DFT results

- Pd5Al3 [Pbam], at 600 K: r2SCAN median MFP of heat-carrying phonons 5.1 nm, median speed of heat-carrying phonons 2.2 km/s, median τ<sub>ph</sub> (heat carriers) 2.2 ps
- Ba<sub>2</sub>P<sub>2</sub>TeO<sub>9</sub> [P-1, No. 2], T = 600 K: r2SCAN median MFP of heat-carrying phonons 9.5 nm, median speed of heat-carrying phonons 2.4 km/s, median τ<sub>ph</sub> (heat carriers) 3.2 ps
- La<sub>2</sub>MnTiS<sub>6</sub> (lanthanum manganese titanium sulfide) [P2<sub>1</sub>/c, No. 14], T = 300 K: r2SCAN median MFP of heat-carrying phonons 15 nm, median speed of heat-carrying phonons 2.4 km/s, median τ<sub>ph</sub> (heat carriers) 5.5 ps
- RbV<sub>5</sub>S<sub>8</sub> (rubidium vanadium sulfide) [Cm, No. 8], T = 300 K: r2SCAN median MFP of heat-carrying phonons 41 nm, median speed of heat-carrying phonons 2.9 km/s, median τ<sub>ph</sub> (heat carriers) 13 ps
- KEuSiS4 [P21], at 300 K: r2SCAN median MFP of heat-carrying phonons 17 nm, median speed of heat-carrying phonons 2.0 km/s, median τ<sub>ph</sub> (heat carriers) 7.7 ps
- HfTiS<sub>4</sub> (hafnium titanium sulfide) [C2/m, No. 12], T = 300 K: r2SCAN+rVV10 median MFP of heat-carrying phonons 44 nm, median speed of heat-carrying phonons 2.8 km/s, median τ<sub>ph</sub> (heat carriers) 14 ps
- Sr3Al3N5 [P-1], at 600 K: r2SCAN median MFP of heat-carrying phonons 37 nm, median speed of heat-carrying phonons 3.4 km/s, median τ<sub>ph</sub> (heat carriers) 8.0 ps
- Tb3GaO6 [Cmc21], at 600 K: r2SCAN median MFP of heat-carrying phonons 29 nm, median speed of heat-carrying phonons 2.7 km/s, median τ<sub>ph</sub> (heat carriers) 8.7 ps